Simulation summary

Ag$_{2}$GeTe$_{2}$Se [Cmc2$_{1}$, no. 36] was studied in HSE06+D3, where its theoretical energy gap equals 0.7 eV. Ga$_{3}$AsTe$_{3}$ [Pmn2$_{1}$, no. 31] was studied in r2SCAN+rVV10, where its EFG V$_{zz}$ (As) equals -1.65 ×10²¹ V/m², its As-site field-gradient asymmetry parameter equals 0.57, its magnitude of C$_{Q}$(As) equals 12.4 MHz and its highest nuclear quadrupole resonance frequency of arsenic equals 6.55 MHz. melt-quenched amorphous 65Ta$_{2}$O$_{5}$-35Sc$_{2}$O$_{3}$ (mol%) was studied in r2SCAN+rVV10 (remark: a learned potential made the glass; this method failed its lab check; its conductivities tend to be low), where its k$_{AF}$ (T = 300 K) equals 0.807 W m-1 K-1 and its thermal diffusivity at room temperature equals 0.342 mm²/s. Within r²SCAN, LiSnP [P63mc] is found to have a mean atomic volume of 24 A^3/atom.